Simulation summary

[r2SCAN with HSE06 band edges] Na2PdO2 (Immm, No. 71), vanadium on the Pd site: 0–0 transition energy for hole capture starting from charge state 0 = 1.73 eV
[r2SCAN+U+rVV10 shifted to the HSE06 gap] K3Mn2GeCl9 (P-3m1, No. 164): RI (long-wavelength limit) = 1.85, electronic part of the relative permittivity (ε_el) = 3.42, n(589 nm) = 1.90, long-wavelength Δn = 0.000, refractive-index anisotropy at 589 nm = 0.003, Abbe number = 21
[r2SCAN with HSE06 band edges] Cu2HgSnSeS3 (Cm, No. 8), missing Hg atom (v_Hg), at the chemical potential limit most favorable to the defect: formation energy (charge 0, Fermi level at VBM) = 1.68 eV, formation energy (charge -1, Fermi level at VBM) = 1.87 eV, formation energy (charge -2, Fermi level at VBM) = 2.07 eV
[r2SCAN] ordered Hg0.8Cd0.2Se (I-4m2, No. 119): electron-phonon coupling strength calculated with r2SCAN at a hole concentration of 0.05 per atom = 0.136, ω_log (r2SCAN, 0.05 holes/atom) = 5.5 meV, anisotropic T_c at a doping of 0.05 holes per atom (r2SCAN) = 0.0 K, r2SCAN superconducting transition temperature at a doping of 0.05 holes per atom = 0.0 K
[r2SCAN+rVV10] Cs2PSe5 (P-1, No. 2), (101) surface plane, terminated by Cs over 3 Se, from the bulk band edges: surface electron affinity χ = 2.60 eV
[r2SCAN+rVV10 with HSE06 band edges] dicalcium aluminate (010) covered by tetragonal germanium dioxide (100): VBO (GeO2 − Ca2Al2O5) = -1.70 eV, CBO (GeO2 − Ca2Al2O5) = -3.24 eV
[r2SCAN+U] Na2NiCoF6 (P2_1/c, No. 14): electron density-of-states effective mass = 35 m0, effective conduction band density of states (300 K) = 5.2e+21 cm⁻³, separation between the lowest conduction band and the next one of the same spin = 0.00 eV, separation between the spin-up and spin-down conduction band minima = 0.27 eV, valence-band hole effective mass = 12 m0, hole density-of-states effective mass = 9.7 m0
[r2SCAN] solid solution of silver in aluminum at a temperature of 650 K: ΔG_seg (bulk → GB) = -0.217 eV, segregation energy at the most favorable site = -0.273 eV, excess volume per solute atom = 1.89 Å^3
[PBEsol] CuInCrS4 (Imma, No. 74), neutral interstitial Cr (Cr_i), 28-site supercell: mean density of states in a window of roughly ±0.4 eV centred on E_F = 0.297 states/eV per atom, spin polarization P close to the Fermi level = 68.04 %, total spin magnetic moment of the cell = 14 μ_B, max. atomic spin moment m_s = 2.629 μ_B
[r2SCAN + SOC] MnInWO6 (P42nm): MAE/V = -0.38 MJ/m³, magnetocrystalline anisotropy energy = -0.25 meV per magnetic atom, spin part of the magnetisation = 0.45 T
[r2SCAN] Ba2MgSeO6 (Fm-3m, No. 225), 300 K: 50% quantile of the κ_L-weighted phonon frequency distribution = 71 cm^-1, 90% quantile of the κ_L-weighted phonon frequency distribution = 145 cm^-1
[r2SCAN+rVV10] AuSiTe (Pnma, No. 62): plasma frequency ω_p = 3.75 eV, Fermi-surface rms average of v_F = 8.55 ×10⁵ m/s, ρ_0 × λ = 32.4 ×10⁻¹⁶ Ω m², lowest free-carrier plasma energy = 1.38 eV, maximum plasma frequency = 6.06 eV, product of resistivity and electron mean free path along the most favourable axis = 12.5 ×10⁻¹⁶ Ω m²
[r2SCAN+U] Y4U2O11 (C2): theoretical band gap E_g = 1.66 eV
[r2SCAN+rVV10 with HSE06 band edges] Bi2WO4(TeO3)2 (C2/c, No. 15), Te on the Bi site (Te_Bi), at the chemical potential limit most favorable to the defect: formation energy (charge +1, Fermi level at VBM) = -1.62 eV, formation energy (charge -1, Fermi level at VBM) = 4.74 eV, formation energy (charge -2, Fermi level at VBM) = 7.89 eV, formation energy (charge -3, Fermi level at VBM) = 10.47 eV
[r2SCAN] TiNiRuZn (Pmmm, No. 47): formation enthalpy = -0.47 eV/atom
[r2SCAN] zinc metagermanate (ZnGeO3) (Pnma, No. 62): formation enthalpy = -1.67 eV/atom
[r2SCAN+U+rVV10] ZnSbF6 (P-1, No. 2), spin-paired calculation: D_calc = 4.77 g cm⁻³
[Stillinger-Weber (force field)] ordered ZnSe0.6Te0.4 (R3m, No. 160) (remark: without LO-TO splitting): highest-frequency Γ mode without LO–TO splitting = 323 cm^-1
[rVV10] SrPb2Br6 (R-3m, No. 166): bulk modulus B = 18 GPa
[r2SCAN with HSE06 band edges] BaGeTeO6 (P312, No. 149), missing Te atom (v_Te) (remark: further charges may be stable): charge-state transition level (−/0) referenced to the VBM = 2.61 eV, charge-state transition level (−/0) under the CBM = 2.41 eV, charge-state transition level (2−/−) referenced to the VBM = 3.44 eV, charge-state transition level (2−/−) under the CBM = 1.58 eV, charge-state transition level (3−/2−) referenced to the VBM = 4.44 eV, charge-state transition level (3−/2−) under the CBM = 0.58 eV
[r2SCAN] beta-PbO2 (P42/mnm): intensity reflection coefficient at 450 nm = 19 %, intensity reflection coefficient at 550 nm = 19 %, intensity reflection coefficient at 633 nm = 20 %, intensity reflection coefficient at 650 nm = 20 %
[r2SCAN] ScNbRu2 (Fm-3m, No. 225): magnetic moment = 0.00 μB per atom
[r2SCAN] YCr6Ge6 (Amm2, No. 38): magnetic moment = 0.00 μB per atom
[r2SCAN] ordered CaSn0.5Ge0.5 (P2_1/m, No. 11): intensity reflection coefficient at 450 nm = 44 %, intensity reflection coefficient at 550 nm = 47 %, intensity reflection coefficient at 633 nm = 41 %, intensity reflection coefficient at 650 nm = 39 %
[r2SCAN] V3Co7 (C2/m, No. 12), (100) surface plane, 12.4 Å thin film (remark: doubtful): mean density of states in a window of roughly ±0.2 eV centred on E_F = 0.692 states/eV per atom, spin polarization P close to the Fermi level = -55.03 %, max. atomic spin moment m_s = 1.888 μ_B
[r2SCAN] YNi12 (I4/mmm, No. 139), neutral O at an interstitial site (O_i), 26 atoms per supercell, pure elements as reference: formation energy = -2.57 eV
[HSE06] CsRb2YF6 (C2/m, No. 12): theoretical direct band gap = 8.11 eV, theoretical fundamental gap including spin–orbit effects = 7.98 eV
[r2SCAN+rVV10] TlPdPS4 (I4/mcm, No. 140): energy above the ground-state hull = 11 meV atom⁻¹, E_coh = 3.67 eV/atom, D_calc = 4.18 g cm⁻³, heat of formation with spin-orbit effects included = -0.407 eV/atom
[r2SCAN + SOC] KHCO3 (P21/c), holes (remark: The holes are so heavy that they may hop rather than move in bands, which the calculation assumes): Seebeck coefficient at 600 K and a carrier concentration of 1e+18 cm⁻³ = 777 uV/K, Seebeck coefficient at 600 K and a carrier concentration of 1e+19 cm⁻³ = 579 uV/K, Seebeck coefficient at 600 K and a carrier concentration of 1e+20 cm⁻³ = 381 uV/K, Seebeck coefficient at 600 K and a carrier concentration of 1e+21 cm⁻³ = 182 uV/K
[r2SCAN] CaZn4Al2 (I4/mmm, No. 139): bare intraband plasma frequency ħω_p = 6.69 eV, smallest principal value of unscreened ħω_p = 6.60 eV, lowest plasmon energy ħω_pl = 13.43 eV, plasmonic FOM (−Re ε/Im ε) at 633 nm = 0.71, solar absorptance of an opaque sample = 23 %, luminous transmittance of a 10 nm thick film = 14 %
[r2SCAN+rVV10] beryllium oxide (0001)B covered by trigonal silica(10-10), fit 3: shortest distance across the interface = 1.54 angstrom
[r2SCAN] ordered Al2Sn0.5Si0.5S (I-4, No. 82): frequency of the lowest Γ-point optical mode (negative values denote imaginary frequencies) = 98.16 cm^-1, direction-averaged optical dielectric constant = 9.883, direction-averaged n(0) = 3.144